Formula  Symmetry  Method  Valence-band separation Ev1 − Ev2 [eV]
Br3Fr2Li  Cmcm, #63  r2SCAN+rVV10  0.00
CsN9Sr  C2/c, #15  DFT (r2SCAN)  0.00
ClHKORb  P21/m, #11  DFT (r2SCAN)  0.00
Ga2GeO5  Pnnm, #58  DFT (r2SCAN)  0.00
Br6In3Na2Rb  C2/m, #12  r2SCAN+rVV10  0.24
HgS3SbTl  P21/m, #11  r2SCAN+rVV10  0.28
C2Na2O4  P21/c, #14  DFT (r2SCAN)  0.00
C12H10O2  P-1  r2SCAN+rVV10  0.18